Simulation summary

DFT (LDA) gives NiCu5 in No. 12 a unit cell volume of 129.1 Å³ and a number of formula units Z of 2.
DFT (r2SCAN) gives VB3 in No. 12 a unit cell volume of 123.4 Å³, a number of formula units Z of 4 and a volume per atom of 7.710 Å³.
MACE-MPA-0 (machine-learned potential) predicts that Pb3NP in Pm-3m has a unit cell volume (Z = 1) of 122.1 Å³.
DFT (r2SCAN) gives Y4Mn3Al5 in No. 187 a unit cell volume of 241.9 Å³ and a number of formula units Z of 1.
r²SCAN+rVV10 predicts that cubic double perovskite Ba2CaMoO6 has a unit cell volume of 584.4 Å³, a number of atoms in the cell of 40 and a volume per atom of 14.61 Å³.
rVV10 predicts that Hf2PtS5Se in No. 156 has a unit cell volume of 198.4 Å³ and a number of formula units Z of 1.
PET-OMAD-S (machine-learned potential) predicts that Hf3Zr3TiN7 in No. 107 has a unit cell volume (28 atoms) of 316.4 Å³.
DFT (r2SCAN) gives Sc7Ga5Ge6O30 in P1 a unit cell volume (Z = 1) of 576.2 Å³.
DFT (r2SCAN) gives Ga2ZrTeO8 in P2 a unit cell volume (12 atoms) of 129.0 Å³ and a volume per atom of 10.75 Å³.
HSEsol gives Cs12Ag6Bi5AuCl36 in P-1 a unit cell volume (Z = 1) of 1827 Å³.
DFT (r2SCAN) gives MgCdZn2Se4 in I-4 a unit cell volume of 400.3 Å³ and a number of formula units Z of 2.
rev-vdW-DF2 gives BaGa4Se7 in Pc a unit cell volume of 638.2 Å³ and a number of formula units Z of 2.
DFT (PBE) gives YSc2InN4 in No. 25 a unit cell volume (Z = 1) of 102.0 Å³.
DFT (PBEsol) predicts that zinc-blende GaSb in F-43m has a unit cell volume of 227.9 Å³, a number of formula units Z of 4 and a volume per atom of 28.49 Å³.
DFT (r2SCAN) predicts that TiWB2 in No. 38 has a unit cell volume of 81.92 Å³, a number of formula units Z of 2 and a volume per atom of 10.24 Å³.
r²SCAN+rVV10 predicts that Cs4KAu4Br in P4/mmm has a unit cell volume of 355.5 Å³ and a number of formula units Z of 1.
rSCAN predicts that InAl3P2As2 in No. 8 has a unit cell volume of 365.3 Å³, a number of formula units Z of 2 and a volume per atom of 22.83 Å³.
optB86b-vdW gives GaAlAsSb in No. 160 a unit cell volume (hexagonal axes) of 318.4 Å³ and a number of formula units Z of 3.
DFT (PBEsol) gives Na2LiMnH6 in No. 164 a unit cell volume (10 atoms) of 111.0 Å³.
DFT (PBE) gives In2GaAlO6 in No. 146 a unit cell volume (hexagonal axes, 30 atoms) of 337.3 Å³.
DFT (LDA) predicts that ScTi7 in No. 187 has a unit cell volume (8 atoms) of 133.3 Å³ and a volume per atom of 16.66 Å³.
PBEsol+D3(BJ) predicts that AgAlSe2 (silver aluminum diselenide) in No. 156 has a unit cell volume of 80.60 Å³ and a number of formula units Z of 1.
PET-OMat-S (machine-learned potential) gives La2FeIr4Sn3 in No. 115 a unit cell volume (Z = 1) of 213.8 Å³.
DFT (r2SCAN) gives SrZrO3 (strontium zirconium oxide) in No. 148 a unit cell volume (hexagonal axes, 30 atoms) of 449.4 Å³.
DFT (r2SCAN) gives Zr2H3S2 in R3m a unit cell volume (hexagonal axes, Z = 3) of 253.9 Å³.
DFT (r2SCAN) predicts that YMg3Ag4 in P4/mmm has a unit cell volume of 158.2 Å³ and a number of formula units Z of 1.
DFT (r2SCAN) gives fct CoPt a unit cell volume of 26.70 Å³ and a number of formula units Z of 1.
r²SCAN+rVV10 predicts that NaUF6 in No. 225 has a unit cell volume (32 atoms) of 647.4 Å³.
hybrid DFT (HSE06) predicts that La2IrNi2 in No. 71 has a unit cell volume of 196.1 Å³, a number of formula units Z of 2 and a volume per atom of 19.61 Å³.
MACE-MPA-0 (machine-learned potential) gives Mn4NiPd5Cu2 in No. 139 a unit cell volume (Z = 2) of 344.8 Å³.
HSEsol+SOC gives Nb6AgPd3 in No. 38 a unit cell volume of 329.4 Å³ and a number of atoms in the cell of 20.
DFT (r2SCAN) predicts that Hf5CoSn3 in No. 193 has a unit cell volume (18 atoms) of 366.3 Å³.